DFT results

We ran GFN1-xTB (tight binding) on Ga4As3P (Amm2) and found that its maximum zone-centre vibrational frequency of the computational cell is 313.9 1/cm and its formation energy referenced to the P42/mnm phases of GaAs and GaP is -12.28 meV atom⁻¹.

When the Sb_Nd defect in NdBa2SbO6 (R-3) is calculated with r2SCAN with HSE06 band edges (remark: 4f levels left out), the E(2+/0) - E_VBM is 2.95 eV, the E_CBM - E(2+/0) is 2.77 eV, the E(0/2−) - E_VBM is 4.52 eV, the E_CBM - E(0/2−) is 1.20 eV, the E(2−/4−) - E_VBM is 4.56 eV and the E_CBM - E(2−/4−) is 1.16 eV.

We ran r2SCAN on Pd4TiSc (Cmcm) and found that its worst-axis ρ0λ is 38.8 ×10⁻¹⁶ Ω m².

When AlAuBe2O4 (P-3m1) is calculated with r2SCAN, the average volume per atom is 9 A^3/atom.

When Mn5Ga2Al (I4/mmm) is calculated with r2SCAN, the magnetization M is 0.0 μB per atom.

We ran r2SCAN+U on GaMnLaO5 (Pbam) and found that its energy above the convex hull is 0.0 meV atom⁻¹ and its theoretical density is 6.00 g/cm³.

We ran r2SCAN + SOC on SnSr2SbP (P2_1/m) (remark: The undoped crystal's own electrons and holes change the coefficient by 10 μV/K or more up to 10¹⁸ per cm³ at 600 K and up to 10¹⁹ at 900 K, and the second set's often at heavier doping and lower temperature too. Those values, of which some even have their sign reversed, hang on the gap, and on giving electrons and holes the same relaxation time. r2SCAN usually makes a gap too narrow. HSE06 gives these bands a gap of 0.83 eV) and found that its undoped conductivity σ divided by scattering time τ at 600 K is 0.016 ×10¹⁸ per Ω m s and its undoped conductivity σ divided by scattering time τ at 900 K is 0.20 ×10¹⁸ per Ω m s.

We ran r2SCAN+SOC on the (110) facet of Ga2CuAu4 (Pbam) (10.9 Å film) (remark: doubtful: it includes the strain energy of another functional's geometry) and found that its surface energy is 0.8 J/m2.

When Ag4Sc3Ge2Si2 (Immm) is calculated with r2SCAN, the ⟨V_Bader⟩(Sc) is 12.2 Å³, the ⟨V_Bader⟩(Ag) is 19.1 Å³, the ⟨V_Bader⟩(Ge) is 24.6 Å³ and the ⟨V_Bader⟩(Si) is 17.7 Å³.

When Sr2Au4Ge3Bi (P-4m2) is calculated with r2SCAN, the N(EF) including spin-orbit coupling is 0.40 per eV per atom.

We ran r2SCAN-L on C3Si (Pmma) (+1.5% biaxial strain in the (001) plane) and found that its average volume per atom is 8 A^3/atom.

We ran r2SCAN+U on Sr3CrV2O9 (P-3m1) and found that its real part of the dielectric constant at a wavelength of 633 nm is 7.8 and its Im(ε) at 633 nm is 0.14.

We ran r2SCAN on TaZr2C3 (Pnma) and found that its formation energy from the elements is -0.9 eV/atom.

When ordered Mg0.4Cd0.6S0.4Se0.6 (R3m) is calculated with BEEF-vdW, the average volume per atom is 28 A^3/atom.

When SrMoFeP2 (I-4m2) is calculated with PBEsol, the bulk modulus K is 88 GPa.

When Mg2(PO4)Cl (Pna21) is calculated with r2SCAN (remark: signs depend on the cell's orientation), the ionic part of the EO coefficient r23 is -0.52 pm/V, the ionic part of the EO coefficient r33 is 0.50 pm/V, the ionic part of the EO coefficient r42 is -0.33 pm/V, the ionic part of the EO coefficient r13 is -0.14 pm/V and the ionic part of the EO coefficient r51 is -0.09 pm/V.

We ran r2SCAN on Sc4LaTe6 (Cmcm) and found that its magnetization M is 0.0 μB per atom.

When Cu4As (I4/m) is calculated with PBEsol, the bulk modulus K is 143 GPa.

When Ni2AuCd (P4/mmm) (-0.5% uniaxial strain along [100]) is calculated with HSE06, the average volume per atom is 14 A^3/atom.

We ran r2SCAN on YScCo2Al (Imm2) and found that its electric field gradient Vzz at Co is 1.42 ×10²¹ V/m², its EFG asymmetry parameter η at the Co site is 0.61, its absolute value of eQV_zz/h at the cobalt nucleus is 14.4 MHz, its highest Co NQR frequency is 2.97 MHz, its electric field gradient Vzz at Al is 3.06 ×10²¹ V/m² and its EFG asymmetry parameter η at the Al site is 0.75.

We ran r2SCAN on MnLa2C2 (C2/m) and found that its bulk modulus K is 78 GPa.

When Pd2Sr2Ge (C2/c) is calculated with r2SCAN, the energy width ΔE of the hyperbolic window is 0.00 eV and the average interband contribution to Im(ε) in the 800–2500 nm range is 24.

When Mn6SrO12 (C2/m) is calculated with r2SCAN+U, the electron DOS effective mass is 4.8 m₀, the electron effective density of states (Nc) at 300 K is 2.6e+20 cm⁻³, the splitting between the lowest CB and the next like-spin CB is 0.11 eV, the hole eff. mass is 3.7 m₀, the valence band DOS mass is 6.3 m₀ and the effective density of states in the valence band at 300 K is 4e+20 cm⁻³.

When CuTb3GeSe7 (P6_3) is calculated with r2SCAN, the hole effective mass in the ab plane is 0.68 m₀ and the effective mass of holes in the c direction is 3.4 m₀.